DFT results

compound & space group & functional & result \\
\hline
hexagonal thallium(I) orthoborate (Tl₃BO₃) & P6₃/m, #176 & PBE & volume of the conventional unit cell 300.7 Å³; number of formula units Z 2 \\
trigonal CaPAsO₆ & P312, #149 & SevenNet-0 (machine-learned potential) & volume of the conventional unit cell (9 atoms) 99.98 Å³; volume per atom 11.11 Å³ \\
Ba3CTe & P4/mbm & r2SCAN+rVV10 & volume of the conventional unit cell (Z = 2) 351.5 Å³ \\
rutile SnO2 & P42/mnm & PET-OMAD-S (machine-learned potential) & volume of the conventional unit cell (6 atoms) 73.08 Å³; volume per atom 12.18 Å³ \\
L12 TiNi3 & Pm-3m & LDA & volume of the conventional unit cell (4 atoms) 43.61 Å³ \\
body-centered cubic lithium & - & vdW-DF3-opt2 & volume of the conventional unit cell (2 atoms) 39.90 Å³; volume per atom 19.95 Å³ \\
trigonal potassium tungsten oxide (K₁₂WO₆) & P3̄, #147 & r²SCAN & volume of the conventional unit cell 673.6 Å³; number of atoms in the cell 19 \\
tetragonal intermetallic Y₂NbPd₉ & P4/mmm, #123 & r²SCAN & volume of the conventional unit cell 197.8 Å³; number of formula units Z 1; volume per atom 16.48 Å³ \\